| Formula | Space group | System | Theory | Result |
|---|---|---|---|---|
| LuOsAl | Pnma, #62 | (101) slab | RPBE | adsorption energy of whole N2 in RPBE -0.85 eV |
| Ca2HfMoO6 | P21/c, #14 | - | r2SCAN+U | distance to the next valence band of its spin 0.00 eV |